compound, symmetry, functional, result
Pt3AgGa2, P4/mmm, GGA-PBEsol, lowest ω_opt(Γ) (< 0 if imaginary) 29.75 cm-1; R at 589 nm 52.79 %; n(589 nm) 2.909; k (589 nm) 3.061; n(193 nm) 2.194; k (193 nm) 1.883
Rh2Al2Sn, P-3m1, GGA-PBEsol, lowest ω_opt(Γ) (< 0 if imaginary) 122.0 cm-1